First-principles data

PET-MAD, harmonic (on a structure that the potential relaxed and DFT didn't) gives NO3Cl in P21 a ratio of the lowest phonon gap's upper edge to its lower (1 if there is no gap) by a learned potential of 1.11, a zero-point energy by a learned potential of 86.7 meV per atom, a vibrational entropy at 298 K by a learned potential of 144.0 J/(mol K) and a harmonic heat capacity at 298 K by a learned potential of 86.0 J/(mol K).

a learned potential, harmonic, on a structure that the potential relaxed and DFT didn't gives rhombohedral TlSrI₃ in R3c a ratio of the lowest phonon gap's upper edge to its lower (1 if there is no gap) by a learned potential of 1.14, a zero-point energy by a learned potential of 12.2 meV per atom and a vibrational entropy at 298 K by a learned potential of 294.0 J/(mol K).

a learned potential, harmonic, on a structure that the potential relaxed and DFT didn't predicts that monoclinic Ag₂TaVO₆ in Pc has a ratio of the lowest phonon gap's upper edge to its lower (1 if there is no gap) by a learned potential of 1.05, a zero-point energy by a learned potential of 59.7 meV per atom and a vibrational entropy at 298 K by a learned potential of 248 J/(mol K).

a learned potential, harmonic, on a structure that the potential relaxed and DFT didn't gives hexagonal CsTaCl₆ (cesium hexachlorotantalate) in P6₃mc a ratio of the lowest phonon gap's upper edge to its lower (1 if there is no gap) by a learned potential of 1.56, a zero-point energy by a learned potential of 29.4 meV per atom and a vibrational entropy at 298 K by a learned potential of 323.2 J/(mol K).

PET-MAD, harmonic (on a structure that the potential relaxed and DFT didn't) gives rhombohedral NbNS in R3̄m a ratio of the lowest phonon gap's upper edge to its lower (1 if there is no gap) by a learned potential of 1.11, a zero-point energy by a learned potential of 60.6 meV per atom, a vibrational entropy at 298 K by a learned potential of 61.5 J/(mol K) and a harmonic heat capacity at 298 K by a learned potential of 59.7 J/(mol K).

a learned potential, harmonic, on a structure that the potential relaxed and DFT didn't gives orthorhombic TaPdAu₂ in Pmmn (element: Au) a ratio of the lowest phonon gap's upper edge to its lower (1 if there is no gap) by a learned potential of 1, a zero-point energy by a learned potential of 22.9 meV per atom, a vibrational entropy at 298 K by a learned potential of 159.2 J/(mol K), a mean frequency of Au's vibrations by a learned potential of 112 cm⁻¹ and a root-mean-square displacement of Au along one axis at 298 K by a learned potential of 0.068 Å.

PET-MAD, harmonic (on a structure that the potential relaxed and DFT didn't) gives CaAl2O(BO3)2 in R32 a ratio of the lowest phonon gap's upper edge to its lower (1 if there is no gap) by a learned potential of 1.02, a zero-point energy by a learned potential of 100.2 meV per atom, a vibrational entropy at 298 K by a learned potential of 182 J/(mol K) and a harmonic heat capacity at 298 K by a learned potential of 185 J/(mol K).

a learned potential, harmonic, on a structure that the potential relaxed and DFT didn't predicts that monoclinic ZrV₂H₃ in Cc (element: H) has a ratio of the lowest phonon gap's upper edge to its lower (1 if there is no gap) by a learned potential of 3.65, a zero-point energy by a learned potential of 141.0 meV per atom, a vibrational entropy at 298 K by a learned potential of 87.0 J/(mol K), a mean frequency of H's vibrations by a learned potential of 1308 cm⁻¹ and a root-mean-square displacement of H along one axis at 298 K by a learned potential of 0.128 Å.

a learned potential, harmonic, on a structure that the potential relaxed and DFT didn't gives HoO(OH) in Pmn21 a ratio of the lowest phonon gap's upper edge to its lower (1 if there is no gap) by a learned potential of 1.17, a zero-point energy by a learned potential of 120.7 meV per atom and a vibrational entropy at 298 K by a learned potential of 72.0 J/(mol K).

PET-MAD, harmonic, on a structure that the potential relaxed and DFT didn't gives rhombohedral RuIrInSn₃ in R3m a ratio of the lowest phonon gap's upper edge to its lower (1 if there is no gap) by a learned potential of 1, a zero-point energy by a learned potential of 21.4 meV per atom and a vibrational entropy at 298 K by a learned potential of 255.0 J/(mol K).

PET-OMat, harmonic, on a structure that the potential relaxed and DFT didn't gives trigonal Na₁₃Ca₂U₂P₃ in P3̄m1 a ratio of the lowest phonon gap's upper edge to its lower (1 if there is no gap) by a learned potential of 1.52, a zero-point energy by a learned potential of 21.5 meV per atom and a vibrational entropy at 298 K by a learned potential of 880 J/(mol K).

a learned potential, harmonic, on a structure that the potential relaxed and DFT didn't gives SrPtSb-type BaPtAs a ratio of the lowest phonon gap's upper edge to its lower (1 if there is no gap) by a learned potential of 1.51, a zero-point energy by a learned potential of 19.9 meV per atom and a vibrational entropy at 298 K by a learned potential of 134.7 J/(mol K).

a learned potential, harmonic, on a structure that the potential relaxed and DFT didn't predicts that BaPtGe2 in Cmcm has a ratio of the lowest phonon gap's upper edge to its lower (1 if there is no gap) by a learned potential of 1, a zero-point energy by a learned potential of 23.0 meV per atom and a vibrational entropy at 298 K by a learned potential of 161.2 J/(mol K).

a learned potential, harmonic, on a structure that the potential relaxed and DFT didn't gives monoclinic MgSb₂Se₄ in C2/m a ratio of the lowest phonon gap's upper edge to its lower (1 if there is no gap) by a learned potential of 1, a zero-point energy by a learned potential of 25.5 meV per atom and a vibrational entropy at 298 K by a learned potential of 275.1 J/(mol K).

PET-MAD, harmonic (on a structure that the potential relaxed and DFT didn't) gives orthorhombic Hf₂MoRe₃ in Amm2 a ratio of the lowest phonon gap's upper edge to its lower (1 if there is no gap) by a learned potential of 1, a zero-point energy by a learned potential of 24.0 meV per atom, a vibrational entropy at 298 K by a learned potential of 233.4 J/(mol K) and a harmonic heat capacity at 298 K by a learned potential of 144.6 J/(mol K).

a learned potential, harmonic, on a structure that the potential relaxed and DFT didn't gives tetragonal ordered HgIn₀.₅Ga₁.₅Te₄ in P4̄ a ratio of the lowest phonon gap's upper edge to its lower (1 if there is no gap) by a learned potential of 1.05, a zero-point energy by a learned potential of 21.4 meV per atom and a vibrational entropy at 298 K by a learned potential of 312.9 J/(mol K).